trigonal SnSi3C2Ge2 (space group P3m1) by GFN1-xTB (tight binding) → cell volume 127.3 Å³, number of formula units Z 1
In2O (space group Pn-3m) by DFT-PBE → cell volume 138.3 Å³, number of formula units Z 2
zinc-blende gallium bismide by DFT-PBE → cell volume (Z = 4) 268.6 Å³
orthorhombic calcium difluoride (space group Pnnm) by PET-MAD-S 1.6 (machine-learned potential) → cell volume (Z = 2) 95.48 Å³
tetragonal ZnCdSi2As4 (space group I-4) by DFT-HSE06 → cell volume 364.1 Å³, number of atoms in the cell 16
cubic molybdenum (space group Im-3m) by DFT-PBE → cell volume 31.61 Å³, number of atoms in the cell 2
Au5Bi (space group R32) by DFT-PBE → cell volume (hexagonal axes, Z = 3) 361.3 Å³, volume per atom 20.07 Å³
cubic MgCd7C4 (space group P-43m) by DFT-PBEsol → cell volume 188.0 Å³, number of atoms in the cell 12